- CaRh2O4 (space group Pnma): r²SCAN+U, scaled to measurement Mn²⁺ emission energy (r2SCAN+U) 2.30 eV
- Li2CaZrF8 (space group I-4m2): r²SCAN+U, scaled to measurement Mn²⁺ emission energy (r2SCAN+U) 2.11 eV
- Mg4ZnO5 (space group C2/m, no. 12): r²SCAN+U, scaled to measurement Mn²⁺ emission energy (r2SCAN+U) 1.67 eV